## Li4CaAl2 [#139]
r²SCAN results
volume of the unit cell: 265.9 Å³
number of formula units Z: 2

## Ti4MoCo3 [#123]
rVV10 results
unit cell volume (Z = 1): 111.8 Å³
volume per atom: 13.98 Å³